DFT results

hexagonal Sc3Zr2Sn3B (P6_3/mcm) was studied in PBE, where its E_form equals -0.6 eV/atom. Within r2SCAN, hexagonal CaNi4B (P6/mmm) is found to have an E_form of -0.3 eV/atom.